DFT results

Compound	Symmetry	System	measured	Method	Result
C$_4$H$_6$ClLiO$_6$	P-1	-	-	r²SCAN+rVV10	computed lowest direct bandgap 5.70 eV
Ba$_7$Fe$_7$F$_{34}$	C2/m	-	-	r²SCAN+U	elastic constant C$_{46}$ -0.5 GPa
CaCoIrAs$_2$	I-4m2	-	-	r2SCAN	V$_{zz}$(As) 9.84 ×10²¹ V/m²; As quadrupolar asymmetry parameter η$_Q$ 0.03; modulus of the arsenic nuclear quadrupole coupling e²Qq/h 74.0 MHz; highest As NQR frequency 37.0 MHz
Zr$_5$Al$_3$	P6$_3$/mcm	-	-	r2SCAN	Zr 4d projected DOS at the Fermi level (states/eV per Zr atom) 1.06; Al 3p projected DOS at the Fermi level (states/eV per Al atom) 0.61
Sc$_2$O$_2$Se	P6$_3$/mmc	-	-	r2SCAN	√⟨u_c²⟩ of Sc at 298 K 0.067 Å; rms vibrational amplitude of scandium in a direction perpendicular to c at 298 K 0.066 Å; √⟨u_c²⟩ of O at 298 K 0.071 Å; rms vibrational amplitude of oxygen in a direction perpendicular to c at 298 K 0.074 Å; √⟨u_c²⟩ of Se at 298 K 0.068 Å; rms vibrational amplitude of selenium in a direction perpendicular to c at 298 K 0.069 Å
BaCuSeF	P4/nmm	geometry optimized with r2SCAN	band gap = 3.0 eV (P4/nmm, 298 K, bulk, undoped)	LC-ωPBE	computed lowest direct bandgap 7.17 eV
BTe	R-3m	-	-	r²SCAN + SOC	undoped conductivity σ divided by scattering time τ at 900 K 0.0014 ×10¹⁸ per Ω m s
Ag$_3$PdF$_7$	Cm	-	-	r2SCAN	powder d$_{eff}$ 86.0 pm/V; largest nonlinear optical coefficient d with fundamental and second harmonic polarised in the same direction 188 pm/V; Miller's delta 0.572 pm/V